Crystal & Space group & Method & Reflectance (450 nm) [%] & Reflectance (550 nm) [%] & Reflectance (633 nm) [%] & Reflectance (650 nm) [%] \\
\hline
MgRh2Sc & P4/mmm & r2SCAN & 41 & 52 & 58 & 60 \\
ZrPdAgAl & F-43m & r2SCAN & 36 & 43 & 44 & 47 \\
MoV5 & P-3m1 & r2SCAN & 54 & 55 & 57 & 58 \\
B4NbTi3 & Pm & r2SCAN & 48 & 49 & 49 & 49 \\
Ni2SnY2 & P4/mbm & r2SCAN & 54 & 51 & 57 & 58 \\
Ag3La2Y & P4/mmm & r2SCAN & 45 & 41 & 54 & 56 \\
Pd3TiZr2 & Cmmm & r2SCAN & 40 & 49 & 58 & 59 \\
La3Rh7Zn2 & R-3m & r2SCAN & 55 & 59 & 61 & 62 \\
Au4BaSr2 & I-42d & r2SCAN & 32 & 25 & 25 & 29 \\
AlCTi2V & P4/mmm & r2SCAN & 54 & 54 & 50 & 51 \\
Ca2CuSi3Zn4 & P-4m2 & r2SCAN & 50 & 48 & 41 & 40 \\
Mg3Ag & P63cm & r2SCAN & 81 & 80 & 77 & 76 \\
Hf8InPd3 & P4/mmm & r2SCAN & 53 & 54 & 59 & 59 \\
GaNiPdSc & F-43m & r2SCAN & 40 & 43 & 51 & 53 \\
AgNi2Sr2 & Immm & r2SCAN & 51 & 49 & 52 & 52 \\
HoIrSi3 & I4mm & r2SCAN & 54 & 53 & 56 & 56 \\
AsSb2SeSn4 & Fmm2 & r²SCAN+rVV10 & 71 & 69 & 66 & 66 \\
NbRh5Ti2 & Pbam & r2SCAN & 57 & 56 & 57 & 57 \\
Rh7V3 & C2/m & r2SCAN & 73 & 72 & 71 & 71 \\
AgCTh3 & Cmcm & r2SCAN & 58 & 60 & 65 & 66 \\
Al3CuHf3Ir2 & P-62m & r2SCAN & 51 & 54 & 59 & 60 \\
Ba3Ge3In8 & Immm & r2SCAN & 64 & 64 & 64 & 64 \\
AuMg3Sc4 & P4/mmm & r2SCAN & 53 & 54 & 54 & 54 \\
Hf2Ir & Fd-3m & r2SCAN & 50 & 48 & 55 & 56 \\